- BiInO2S (space group I4mm, #107): SevenNet-0 (machine-learned potential) cell volume V (10 atoms) 166.6 Å³
- HgS (space group Pnma, #62): HSE06+D3 cell volume V (8 atoms) 208.9 Å³
- CeNi2Zn3 (space group P6/mmm): r²SCAN cell volume V 280.8 Å³, number of atoms in the cell 18
- KLiTe2 (space group P63/mmc, #194): PBE+D4 cell volume V 268.6 Å³, number of formula units Z 2